Computed values

Within r2SCAN+rVV10, monoclinic silver aluminum telluride (Ag$_2$AlTe$_3$) (Cc) (at 300 K) is found to have a cubic force at classical thermal amplitudes (% of harmonic) of 26 and a four-phonon scattering as a percentage of all scattering of heat-carrying phonons of 27.
Within r2SCAN+U, cubic zinc cobalt iron oxide (ZnCoFe$_4$O$_8$) (F$\bar{4}$3m) (at 600 K) is found to have a cubic force at classical thermal amplitudes (% of harmonic) of 24, a four-phonon scattering as a percentage of all scattering of heat-carrying phonons of 10 and a tunnelling contribution as a percentage of thermal conductivity of 7.
byströmite (MgSb$_2$O$_6$) (at 600 K) was studied in r2SCAN meta-GGA, where its cubic force at classical thermal amplitudes (% of harmonic) equals 19, its four-phonon scattering as a percentage of all scattering of heat-carrying phonons equals 6 and its tunnelling contribution as a percentage of thermal conductivity equals 4.
Within r2SCAN+U, orthorhombic manganese iron gallium oxide (MnFeGaO$_4$) (Imma) (at 600 K) is found to have a cubic force at classical thermal amplitudes (% of harmonic) of 23, a four-phonon scattering as a percentage of all scattering of heat-carrying phonons of 8 and a tunnelling contribution as a percentage of thermal conductivity of 9.
Within r2SCAN meta-GGA, rhombohedral Ca$_2$La$_3$Sb$_3$O$_{14}$ (R$\bar{3}$m) (at 300 K) is found to have a cubic force at classical thermal amplitudes (% of harmonic) of 15, a four-phonon scattering as a percentage of all scattering of heat-carrying phonons of 22 and a tunnelling contribution as a percentage of thermal conductivity of 17.
Within r2SCAN meta-GGA, cubic diamond (C) (at 300 K) is found to have a cubic force at classical thermal amplitudes (% of harmonic) of 6, a four-phonon scattering as a percentage of all scattering of heat-carrying phonons of 1 and a tunnelling contribution as a percentage of thermal conductivity of 0.00.
Ba3LaInO6 (R-3c) (at 300 K) was studied in r2SCAN meta-GGA, where its cubic force at classical thermal amplitudes (% of harmonic) equals 16, its four-phonon scattering as a percentage of all scattering of heat-carrying phonons equals 8 and its tunnelling contribution as a percentage of thermal conductivity equals 13.
trigonal nickel niobium oxide (NiNb$_2$O$_6$) (P321) (at 600 K) was studied in r2SCAN+U, where its cubic force at classical thermal amplitudes (% of harmonic) equals 21, its four-phonon scattering as a percentage of all scattering of heat-carrying phonons equals 12 and its tunnelling contribution as a percentage of thermal conductivity equals 45.
wurtzite InAs (P6$_3$mc) (at 300 K) was studied in r2SCAN+rVV10, where its cubic force at classical thermal amplitudes (% of harmonic) equals 18, its four-phonon scattering as a percentage of all scattering of heat-carrying phonons equals 28 and its tunnelling contribution as a percentage of thermal conductivity equals 0.00.
triclinic V$_2$Si$_4$O$_{11}$ (P$\bar{1}$) (at 300 K) was studied in r2SCAN+U, where its cubic force at classical thermal amplitudes (% of harmonic) equals 14, its four-phonon scattering as a percentage of all scattering of heat-carrying phonons equals 11 and its tunnelling contribution as a percentage of thermal conductivity equals 18.
Within r2SCAN meta-GGA, rhombohedral MgPt(BO$_3$)$_2$ (R$\bar{3}$) (at 300 K) is found to have a cubic force at classical thermal amplitudes (% of harmonic) of 12, a four-phonon scattering as a percentage of all scattering of heat-carrying phonons of 3 and a tunnelling contribution as a percentage of thermal conductivity of 1.
Within r2SCAN+U, orthorhombic zinc iron gallium oxide (ZnFeGaO$_4$) (Imma) (at 300 K) is found to have a cubic force at classical thermal amplitudes (% of harmonic) of 15, a four-phonon scattering as a percentage of all scattering of heat-carrying phonons of 5 and a tunnelling contribution as a percentage of thermal conductivity of 2.